Computed values

| Formula | Symmetry | System | Method | Mean atomic volume at 300 K by SCPH with a machine-learned force field (MLFF) [Å³/atom] | SCPH vibrational entropy S_vib at 300 K (MLIP) [J/(mol K)] |
|---|---|---|---|---|---|
| BiSrO2Cl | Cmcm | temperature: 300 | PET-MAD, anharmonic (SCPH), at 300 K, on a structure that the potential relaxed and DFT didn't | 20.44 | 153.0 |
| BeSrPH | P4/nmm | temperature: 300 | PET-OMat, anharmonic (SCPH), at 300 K, on a structure that the potential relaxed and DFT didn't | 16.41 | 80.0 |
| B2SO6 | Ibam | temperature: 300 | PET-OMAD, anharmonic (SCPH), at 300 K, on a structure that the potential relaxed and DFT didn't | 9.91 | 100.8 |
| GaAcGe | I4_1md | temperature: 300 | PET-OMat, anharmonic (SCPH), at 300 K, on a structure that the potential relaxed and DFT didn't | 26.25 | 132.9 |